Computed values

orthorhombic BaCa₂Cu (Cmcm) / r²SCAN / shortest Ca–Cu distance 3.02 Å / shortest Ba–Cu distance 3.25 Å
orthorhombic Nb₅WMo₆ (Immm) / r²SCAN / shortest Nb–Mo distance 2.76 Å / shortest W–Mo distance 2.76 Å
cubic ordered InAs₀.₈₇₅P₀.₁₂₅ (F-43m) / r²SCAN+rVV10 / shortest In–P distance 2.58 Å / shortest In–As distance 2.62 Å
Sr2Pd4AlSn3 (P-4m2) / r²SCAN / shortest Pd–Al distance 2.64 Å / shortest Pd–Sn distance 2.64 Å / shortest Sr–Sn distance 3.48 Å
monoclinic C₇H₂F₅NO (P2₁/c) / r²SCAN+rVV10 / shortest H–N distance 1.02 Å / shortest C–O distance 1.24 Å / shortest C–F distance 1.32 Å / minimum C–C interatomic distance 1.38 Å
cubic Mg₄Ni₇Ge₆ (Im-3m) / r²SCAN / shortest Ni–Ge distance 2.41 Å / shortest Mg–Ni distance 2.75 Å
monoclinic PtNb₈Se₂₀ (C2/m) / r²SCAN+rVV10 / minimum Se–Se interatomic distance 2.36 Å / shortest Pt–Se distance 2.43 Å / shortest Nb–Se distance 2.58 Å
triclinic Ba₄HfN₄ (P-1) / r²SCAN / shortest Hf–N distance 2.06 Å / shortest Ba–N distance 2.64 Å
KCrSnSe4 (Pm) / r²SCAN+rVV10 / shortest Cr–Se distance 2.56 Å / shortest Sn–Se distance 2.67 Å / shortest K–Se distance 3.26 Å
monoclinic SnMo(PO₄)₂ (C2/m) / r²SCAN+U / shortest P–O distance 1.50 Å / shortest Mo–O distance 1.96 Å / shortest Sn–O distance 2.48 Å
trigonal CsCdAlCl₆ (P312) / r²SCAN+rVV10 / shortest Al–Cl distance 2.34 Å / shortest Cd–Cl distance 2.62 Å / shortest Cs–Cl distance 3.42 Å
tetragonal ScPd₅Al₂ (I4/mmm) / r²SCAN / shortest Pd–Al distance 2.55 Å / shortest Sc–Pd distance 2.86 Å
orthorhombic LaY₂Rh₂ (Cmcm) / r²SCAN / shortest La–Rh distance 2.80 Å / shortest Y–Rh distance 2.81 Å
orthorhombic YSc₄S₅ (Immm) / r²SCAN / shortest Sc–S distance 2.59 Å / shortest Y–S distance 2.65 Å
monoclinic Tl₂CeScTe₄ (P2/m) / r²SCAN+rVV10 / shortest Sc–Te distance 2.97 Å / shortest Ce–Te distance 3.16 Å / shortest Tl–Te distance 3.36 Å
orthorhombic Sr₂VMoO₆ (Cmmm) / r²SCAN+U / shortest V–O distance 1.86 Å / shortest Mo–O distance 1.95 Å / shortest Sr–O distance 2.77 Å
elpasolite (NH₄)₂NaCrF₆ / r²SCAN+U / shortest N–H distance 1.02 Å / shortest Cr–F distance 1.91 Å / shortest Na–F distance 2.33 Å
triclinic Zn₂P₂S₆ (P-1) / r²SCAN+rVV10 / shortest P–S distance 2.00 Å / shortest Zn–S distance 2.30 Å
Cr2Mn3Al (P4/mmm) / r²SCAN / shortest Cr–Mn distance 2.61 Å / shortest Mn–Al distance 2.67 Å
tetragonal ordered Rb₀.₅K₀.₅Au₂As (I-4) / r²SCAN+rVV10 / shortest Au–As distance 2.43 Å / shortest K–Au distance 3.59 Å / shortest Rb–Au distance 3.61 Å
hexagonal MgCuP (P6₃mc) / r²SCAN / shortest Cu–P distance 2.37 Å / shortest Mg–P distance 2.63 Å
Ca3V2O3S4 (P63) / r²SCAN / shortest V–O distance 1.69 Å / shortest V–S distance 2.22 Å / shortest Ca–O distance 2.36 Å
BaCdSiSe4 (Ama2) / r²SCAN+rVV10 / shortest Si–Se distance 2.25 Å / shortest Cd–Se distance 2.57 Å / shortest Ba–Se distance 3.31 Å
trigonal Sn₃P₂Se₆ (P-3) / r²SCAN+rVV10 / shortest P–Se distance 2.28 Å / shortest Sn–Se distance 2.96 Å / shortest Sn–P distance 2.97 Å
tetragonal La₂Cu₃ZnAl₄ (P-4m2) / r²SCAN / shortest Cu–Al distance 2.48 Å / shortest Zn–Al distance 2.54 Å / shortest La–Al distance 3.26 Å
tetragonal VPdAl₂ (P4/mmm) / r²SCAN / shortest Pd–Al distance 2.65 Å / shortest V–Al distance 2.77 Å
monoclinic Sc₂Hf₂Zr₃ (C2/m) / r²SCAN / minimum Sc–Sc interatomic distance 2.83 Å / shortest Sc–Zr distance 2.97 Å / shortest Hf–Zr distance 3.03 Å
tetragonal Ba₄TiAs₄ (P4₂/nmc) / r²SCAN+rVV10 / shortest Ti–As distance 2.48 Å / shortest Ba–As distance 3.34 Å
TaFeSi2 (Immm) / r²SCAN / shortest Fe–Si distance 2.29 Å / minimum Si–Si interatomic distance 2.32 Å / shortest Ta–Si distance 2.59 Å
Rb3KZn2Pb2 (Pm) / r²SCAN / shortest Zn–Pb distance 2.65 Å / shortest K–Zn distance 3.81 Å / shortest Rb–K distance 3.82 Å / shortest Rb–Zn distance 3.82 Å / shortest Rb–Pb distance 3.83 Å
MnRh5Zn6 (Immm) / r²SCAN / shortest Rh–Zn distance 2.53 Å / shortest Mn–Zn distance 2.66 Å
skutterudite CaFe₄P₁₂ / r²SCAN / shortest Fe–P distance 2.25 Å / shortest Ca–P distance 2.98 Å